Q: What does vdW-DF-cx give for KTh2Te6 (potassium thorium telluride) in No. 139?
A: The magnetic moment per formula unit is 0.00 μB.

Q: What does r2SCAN give for La5Ge3 (lanthanum germanide) in No. 193 (remark: the magnetic order is undecided)?
A: The magnetic moment per formula unit is 1.33 μB.

Task: estimate the r2SCAN result for rhombohedral TiBaO3.
Answer: magnetic moment per formula unit 0.00 μB

Q: What does PBE+U give for KNa6VO6 (potassium sodium vanadium oxide) in No. 166?
A: The magnetic moment per formula unit is 0.00 μB.

Q: What does r2SCAN give for NiC4N6 in P42/mnm?
A: The magnetic moment per formula unit is 2.00 μB.

Task: estimate the r2SCAN result for CdCu2SiSeS3 in No. 8.
Answer: magnetic moment per formula unit 0.00 μB

Q: What does r2SCAN give for intermetallic FeCo4Al3 in No. 229?
A: The magnetic moment per formula unit is 5.00 μB.

Q: What does r2SCAN+rVV10 give for HgIn2Se4 (mercury indium selenide) in No. 156?
A: The magnetic moment per formula unit is 0.00 μB.

Q: What does optB88-vdW give for VSnNbS6 (vanadium tin niobium sulfide) in No. 146 (remark: another spin order may be lower)?
A: The magnetic moment per formula unit is 0.72 μB.

Task: estimate the r2SCAN result for intermetallic RuCu3 in No. 225 (remark: another spin order may be lower).
Answer: magnetic moment per formula unit 1.69 μB

Task: estimate the r2SCAN result for ThS2 in Fm-3m.
Answer: magnetic moment per formula unit 0.00 μB

Q: What does r2SCAN give for NiIr2 in P4/mmm?
A: The magnetic moment per formula unit is 0.8 μB.

Q: What does r2SCAN+rVV10 give for InSn2I5 (indium tin iodide) in No. 140?
A: The magnetic moment per formula unit is 0.00 μB.

Q: What does HSE06 give for Cu6Hg3As4S12 in R3?
A: The magnetic moment per formula unit is 0.00 μB.

Q: What does r2SCAN+rVV10 give for TiLiO2F in No. 12?
A: The magnetic moment per formula unit is 0.00 μB.

Task: estimate the r2SCAN result for Y3RhSi2 (yttrium rhodium silicide) in No. 62.
Answer: magnetic moment per formula unit 0.47 μB

Q: What does r2SCAN give for Sr3RuO5 in P4/nbm (remark: the magnetic order is undecided)?
A: The magnetic moment per formula unit is 2.00 μB.

Q: What does r2SCAN give for Mo4AuGaN2 (molybdenum gold gallium nitride) in No. 10?
A: The magnetic moment per formula unit is 0.00 μB.

Q: What does r2SCAN give for NiAs-type CrSe in No. 194?
A: The magnetic moment per formula unit is 4.0 μB.

Q: What does r2SCAN give for Ca2Si5N8 in Cc?
A: The magnetic moment per formula unit is 0.00 μB.

Task: estimate the r2SCAN+U+rVV10 result for CsYMnCl6 (cesium yttrium manganese chloride) in No. 149.
Answer: magnetic moment per formula unit 5.00 μB

Task: estimate the r2SCAN result for wurtzite-stannite ZnCu2SiSe4.
Answer: magnetic moment per formula unit 0.00 μB

Task: estimate the HSE06 result for Fe3MnSi4 (iron manganese silicide) in No. 146.
Answer: magnetic moment per formula unit 8.98 μB

Q: What does TASK give for Mn4NiAl5 in P4/mmm (remark: other calculations of this phase find no net moment)?
A: The magnetic moment per formula unit is 12.65 μB.